First-principles data

We ran self-consistent phonons (a learned potential corrected by r²SCAN+U, on DFT's structure as the potential relaxed it when warm) on Cs2FeO4 (No. 62) (temperature: 300) and found that its SCPH lattice vibrational entropy at room temperature (r2SCAN+U-corrected ML potential) is 226.8 J/(mol K), its lowest temperature of dynamical stability (SCPH, r2SCAN+U-corrected MLIP) is 0.0 K and its anharmonicity measure σ without zero-point motion at room temperature from SCPH with an r2SCAN+U-corrected potential is 0.28.
When HfRuFeGa (No. 216) is calculated with PBEsol+DMFT, the Sommerfeld coefficient is 22.916 mJ/(mol K²).
When TiV3Sn2Ge2 (P3m1) is calculated with PBEsol+DMFT, the Sommerfeld coefficient is 19.456 mJ/(mol K²).
When Mg8Rh4B (No. 227) is calculated with DFT (r2SCAN), the phonon entropy S_ph(50 K) is 32 J/(mol K), the phonon entropy S_ph(100 K) is 118 J/(mol K), the phonon entropy S_ph(200 K) is 273 J/(mol K), the phonon entropy S_ph(298 K) is 385 J/(mol K), the phonon entropy S_ph(600 K) is 598 J/(mol K) and the phonon entropy S_ph(1000 K) is 760 J/(mol K).